Simulation summary

We ran HSE06 + SOC on Bi2SeS2 (R-3m) and found that its hole effective mass along the heaviest direction is 0.85 m0, its effective hole mass for density of states calculations is 0.87 m0 and its effective valence band density of states (300 K) is 2e+19 cm^-3.